Calculations on monoclinic AgC2O2 (P21/c, monoclinic) with r²SCAN+rVV10 yield a G-modulus of 11.7 GPa, an E-modulus of 32.3 GPa, a negative ratio of transverse to axial strain of 0.37, a mass per unit volume of 4.61 g/cc, a bulk modulus under hydrostatic loading of 41.3 GPa and a universal elastic anisotropy index of 1.1.
Calculations on monoclinic Y3Sc4S8 (C2/m, monoclinic) with r2SCAN yield a G-modulus of 56.8 GPa, an E-modulus of 140 GPa, a negative ratio of transverse to axial strain of 0.24, a mass per unit volume of 3.80 g/cc, a bulk modulus under hydrostatic loading of 88.4 GPa and a universal elastic anisotropy index of 0.82.
Calculations on CoNi2PdN (P4/mmm) with r2SCAN yield a G-modulus of 80.2 GPa, an E-modulus of 214 GPa, a negative ratio of transverse to axial strain of 0.34, a mass per unit volume of 9.14 g/cc, a bulk modulus under hydrostatic loading of 218 GPa and a universal elastic anisotropy index of 0.26.
With r2SCAN, we obtain for cubic IrBe (Pm-3m, cubic) a G-modulus of 143 GPa and an E-modulus of 366 GPa.